First-principles data

Bi<sub>3</sub>Al<sub>5</sub>O<sub>12</sub> (#230) / r2SCAN / field gradient Vzz (Bi) -21.4 ×10²¹ V/m² / field gradient's asymmetry (Bi) 0.79 / quadrupole coupling size (Bi) 218 MHz / highest NQR line (Bi) 34.4 MHz / field gradient Vzz (O) 1.83 ×10²¹ V/m² / field gradient's asymmetry (O) 0.55
columbite-type NiV<sub>2</sub>O<sub>6</sub> / r²SCAN+U / mean on site force constant (Ni) 186 N/m / mean on site force constant (V) 508 N/m / mean on site force constant (O) 240 N/m
Sr(BF<sub>4</sub>)<sub>2</sub> (#12) / r2SCAN / elastic constant (C11) 55.5 GPa / elastic constant (C12) 16.0 GPa / elastic constant (C13) 40.5 GPa / elastic constant (C22) 63.8 GPa / elastic constant (C23) 19.7 GPa / elastic constant (C33) 119 GPa
CaYAuTe<sub>3</sub> (#63) / PBEsol / formation energy -1.14 eV/atom
SrAu<sub>4</sub>Si<sub>2</sub> (#65) / r2SCAN / elastic constant (C11) 156 GPa / elastic constant (C12) 91.2 GPa / elastic constant (C13) 39.1 GPa / elastic constant (C22) 142 GPa / elastic constant (C23) 88.1 GPa / elastic constant (C33) 145 GPa
PdH–InGaP<sub>2</sub>(110) interface / r²SCAN with HSE06 band edges (remark: this method failed its lab check) / electron barrier 0.95 eV / hole barrier 0.78 eV
Zr<sub>2</sub>Pd<sub>4</sub>Pt<sub>3</sub> (#12) / r2SCAN / nearest neighbours (Pd–Pd) 2.79 Å / nearest neighbours (Pt–Pt) 2.79 Å / nearest neighbours (Zr–Pt) 2.80 Å / nearest neighbours (Pd–Pt) 2.81 Å
MnFeP<sub>4</sub>O<sub>12</sub> (#15) / r²SCAN+U / elastic constant (C44) 60.7 GPa / elastic constant (C55) 33.4 GPa / elastic constant (C66) 31.7 GPa / elastic constant (C15) 4.1 GPa / elastic constant (C25) -5.4 GPa / elastic constant (C35) -1.0 GPa
V<sub>2</sub>TiO<sub>5</sub> (#63) / HSE06 / net magnetic moment 0.50 μB/atom
RbAlP<sub>2</sub>S<sub>7</sub> (#5) / r²SCAN+rVV10 / elastic constant (C44) 5.5 GPa / elastic constant (C55) 9.4 GPa / elastic constant (C66) 25.7 GPa / elastic constant (C15) 2.6 GPa / elastic constant (C25) -3.1 GPa / elastic constant (C35) 0.0 GPa
RbEuCr<sub>2</sub>O<sub>8</sub> (#12) / r²SCAN shifted to the HSE06 gap / refractive index at long wavelengths 1.81 / electronic permittivity 3.29 / refractive index at 589 nm 1.86 / birefringence at long wavelengths 0.027 / birefringence at 589 nm 0.020 / Abbe number 22
Y<sub>2</sub>Rh<sub>2</sub>PbSi (#74) / HSE06 / volume 21.0 Å³/atom
AlCr<sub>2</sub>TiN<sub>4</sub> (#166) / r2SCAN / net magnetic moment 0.00 μB/atom
ordered Ta<sub>0.2</sub>Nb<sub>0.8</sub>Rh (#123) / r2SCAN / absorption of a small sphere in water (400 to 700 nm) 10 μm²/μm³ / absorption of a small sphere in water (700 to 1350 nm) 5.2 μm²/μm³
KNdTe<sub>2</sub>(0001) [R-3m]/GaAs(111)B [F-43m], lattice match 2 / r²SCAN+rVV10 / work of separation 0.642 J/m² / shortest distance across 2.71 Å / interface dipole -3.16 eV
SrCaLaNbO6 (Pc), neutral Nb vacancy / r2SCAN / change of the net moment by a vacancy 1 μB
chalcopyrite AgInSe<sub>2</sub> (#122), (110) facet / RPBE (remark: relaxed again to a volume 10% larger than its try's) / adsorption energy of C by RPBE 5.16 eV
MgFe<sub>2</sub>SiP (#107), on the lattice of CdFe2SiP / r²SCAN+rVV10 / calculated band gap 0.00 eV
Pb(XeF2)3(AsF6)2 (C2/m) / r²SCAN+rVV10 / mean Bader basin volume (Pb) 18.7 Å³ / mean Bader basin volume (As) 5.0 Å³ / mean Bader basin volume (Xe) 32.0 Å³ / mean Bader basin volume (F) 14.6 Å³
Fe0.25In1.75O3 (R-3c), random alloy / r²SCAN+U / mixing energy 18.7 meV/atom / interaction parameter 0.429 eV per shared site / density 7.02 g/cm³ / volume above Vegard's law 0.2 %
ZrCu3 (P63/mmc), (0001) surface, 8.4 Å film / HSE06 / density of states within about 0.2 eV of the Fermi level 0.609 states/eV per atom
Zr(0001) on a rock salt-type KBr(110) substrate / r²SCAN+rVV10 / spacing 2.27 Å
Li<sub>2</sub>YPuS<sub>4</sub> (#10) / HSE06 / calculated least direct gap 1.82 eV
Zn<sub>2</sub>VN<sub>3</sub> (#36), Zn antisite on the N site (Zn<sub>N</sub>), site 4a at 0 0.35 0.85, in equilibrium with the phases into which the crystal would decompose / r²SCAN with HSE06 band edges (remark: further charges may be stable) / formation energy with Fermi level in mid gap 2.77 eV
ZnVP<sub>2</sub>O<sub>7</sub> (#2) / r²SCAN+U shifted to the HSE06 gap / calculated onset above band gap 1.27 eV / onset of direct absorption at 10 per μm 7.40 eV / direct absorption at 589 nm 0.00 per μm / efficiency of an ideal solar cell 0.5 μm thick by direct absorption 1.4 %
Al<sub>3</sub>Sc(111) on a wolframite-type InTaO<sub>4</sub>(010) substrate / r²SCAN+rVV10 / spacing 1.75 Å
La<sub>3</sub>MgRh<sub>8</sub> (#160) / r2SCAN / width of hyperbolic range 0.00 eV / mean interband ε2 from 800 to 2500 nm 56
ZrTi<sub>2</sub>SnS<sub>8</sub> (#10), +0.75% biaxial strain in the (001) plane / rVV10 / density of states within about 0.4 eV of the Fermi level 0.172 states/eV per atom / energy relative to the unstrained cell 1.095 meV/atom / mean in-plane stress, positive in tension 1.030 GPa
C<sub>16</sub>H<sub>12</sub>Ag<sub>2</sub>N<sub>8</sub> (#2) / r²SCAN + SOC / valence spin splitting 0.00 meV / valence spin splitting coefficient α 0.00 eV Å / conduction spin splitting 0.00 meV / conduction spin splitting coefficient α 0.00 eV Å
Sr<sub>2</sub>AuSb (#225), (110) facet, 11.0 Å film / HISS+SOC / surface ionization energy 3.36 eV
Rb2SbBr6 (Fm-3m), 121Sb Mössbauer spectrum / r²SCAN+rVV10 / isomer shift against InSb (Sb) -4.24 mm/s / quadrupole coupling (Sb) 0.00 mm/s
Ta<sub>5</sub>Sb (#65) / r2SCAN / colour CIELAB (L*) 79 / colour CIELAB (a*) 1 / colour CIELAB (b*) 6 / colour CIELAB (C*) 7